We ran HSE06 on Bi on Al's site in amorphous Al2O3 (mean over sites) (remark: this method missed its lab check; a learned potential made the glass; often inside a band) and found that its vertical charge transition level below the CBM, charge +1 to +2 is 5.67 eV, its unrelaxed charge transition level from E_VBM, 0 → -1 in the 0 geometry is 6.25 eV and its vertical charge transition level below the CBM, charge 0 to -1 is -0.79 eV.